{"formula": "SrMg3Ga", "sg": "No. 11", "xc": "r2SCAN", "unscreened Drude plasma energy [eV]": 3.49, "minimum principal-axis bare plasma energy ħω_p,min [eV]": 2.92, "energy of the lowest plasmon mode [eV]": 10.98, "plasmonic figure of merit −ε′/ε″ at 633 nm": 0.19, "percentage of solar radiation absorbed by an opaque slab [%]": 35, "daylight transmittance of a 10 nm film [%]": 18}
{"formula": "Mg2Al", "sg": "No. 63", "xc": "r2SCAN", "unscreened Drude plasma energy [eV]": 8.04, "minimum principal-axis bare plasma energy ħω_p,min [eV]": 7.62, "energy of the lowest plasmon mode [eV]": 12.56, "plasmonic figure of merit −ε′/ε″ at 633 nm": 2.0, "percentage of solar radiation absorbed by an opaque slab [%]": 13, "daylight transmittance of a 10 nm film [%]": 16}
{"formula": "Ba2InGe2", "sg": "No. 127", "xc": "r2SCAN", "unscreened Drude plasma energy [eV]": 2.65, "minimum principal-axis bare plasma energy ħω_p,min [eV]": 2.13, "energy of the lowest plasmon mode [eV]": 9.44, "plasmonic figure of merit −ε′/ε″ at 633 nm": 0.10, "percentage of solar radiation absorbed by an opaque slab [%]": 48, "daylight transmittance of a 10 nm film [%]": 30}
{"formula": "Y4SiSe3", "sg": "No. 221", "xc": "r2SCAN", "unscreened Drude plasma energy [eV]": 4.30, "energy of the lowest plasmon mode [eV]": 16.67, "percentage of solar radiation absorbed by an opaque slab [%]": 54, "daylight transmittance of a 10 nm film [%]": 55, "average imaginary part of the interband relative permittivity (800–2500 nm)": 10}